r2SCAN+rVV10 gives Pbca HfO2(010) on Cmcm InPO4(011) a work of separation of 1.77 J/m² and a shortest distance across of 2.00 Å.
r2SCAN+U+rVV10 predicts that NaMnGe2Cl8 in P-1 has a mean electron mass of 20.00 m_e.
PET-OMAD-S (machine-learned potential) gives V4Au in I4/m (on the lattice of Ta4Au) a lowest optical phonon at the zone centre (negative if imaginary) of 70.55 cm⁻¹.
r2SCAN+rVV10 gives SiBOF5 in P2_1/m, No. 11 a volume of 12.8 Å³/atom.
r2SCAN meta-GGA predicts that Mn3ZnC in Pm-3m, No. 221 (remark: metallic, and in good metals electrons carry most of the heat) has a bulk over shear modulus of 1.30, a longitudinal sound speed of 6.15 km/s, a transverse sound speed of 3.79 km/s, a mean sound speed of 4.19 km/s, a Debye temperature of 537 K and a minimum lattice thermal conductivity of 1.4 W/(m K).
r2SCAN meta-GGA predicts that Zr2FeSi2 in C2/m, No. 12 has a log moment slope with log volume of 2.40 and a hydrostatic bulk modulus of 146 GPa.
r2SCAN meta-GGA predicts that ordered Ba0.5Sr0.5Sn3 in P-6m2, No. 187 has a unscreened plasma energy of free electrons of 5.27 eV, a least unscreened plasma energy over polarisations of 2.85 eV, a lowest plasmon of 11.74 eV, a plasmonic quality −ε1/ε2 at 633 nm of 0.01, a sunlight absorbed by an opaque piece of 37 % and a daylight through a 10 nm film of 19 %.
r2SCAN+U and HSE06 predicts that Sr2CoWO6 in P2_1/c, No. 14 has a highest polar longitudinal frequency of 758 cm-1.
r2SCAN meta-GGA gives ordered Sc0.5Al0.5N in Amm2, No. 38 a lowest optical phonon at the zone centre (negative if imaginary) of 139.5 cm⁻¹.
PET-MAD-S 1.6 (machine-learned potential) predicts that MgZn2Se3 in Cm, No. 8 has an energy of formation of -1.06 eV/atom.
r2SCAN meta-GGA gives Y6Cu5Ga in Cmmm, No. 65 a resistivity times mean free path along worst axis of 20.4 ×10⁻¹⁶ Ω m².
AFQMC on cohesion (against r2SCAN) predicts that delafossite CuGaO2 in R-3m, No. 166 has a correction by AFQMC to the cohesive energy of -0.01 eV per atom.